First-principles data

formula, case, method, remark, result
amorphous InGaZnO4, "Nb on In's site, mean over sites, Fermi level at the valence band's top, against bcc Nb and tetragonal In", r2SCAN meta-GGA, the same calculation in HSE06 failed its lab check; a learned potential made the glass; only 1 of 6 sites gave a value, ΔEf (charge state 0) -2.53 eV
amorphous TiO (atomic ratio Ti:O = 33.3:66.7), "Rh substituting for Ti (Rh_Ti), site-averaged, EF at VBM, referenced to fcc Rh and ω-Ti", r2SCAN meta-GGA, the same calculation in HSE06 failed its lab check; a learned potential made the glass, ΔEf (charge state +1) 7.42 eV; ΔEf (charge state 0) 8.39 eV; ΔEf (charge state -1) 9.81 eV; ΔEf (charge state -2) 12.25 eV; ΔEf (charge state -3) 14.87 eV